First-principles data

## Ra5Nb4O15 (P-3m1, trigonal)
r2SCAN meta-GGA results
unit cell volume: 362.9 Å³
number of formula units Z: 1